Within HSE06, CuAl5Se8 (space group F-43m) is found to have a theoretical smallest direct band-gap energy Eg,dir of 1.67 eV and a theoretical band gap including spin-orbit coupling of 1.62 eV.
Mg7Se3Te4 (space group R3m, no. 160) was studied in HISS, where its volume equals 30 Å³ per atom.